DFT results

1. YPtP (space group P6̄m2): r2SCAN λep 0.41, relative contribution of the three lowest phonon branches to λ 42 %, critical temperature for superconductivity 0.30 K, Tc (anisotropic) 0.46 K, superconducting transition temperature from the McMillan formula 0.36 K, critical temperature Tc estimated with the Allen–Dynes equation 0.37 K
2. Y₂Ni₂Sn (space group Immm): r2SCAN λep 0.41, relative contribution of the three lowest phonon branches to λ 42 %, critical temperature for superconductivity 0.26 K, Tc (anisotropic) 0.39 K, superconducting transition temperature from the McMillan formula 0.30 K, critical temperature Tc estimated with the Allen–Dynes equation 0.31 K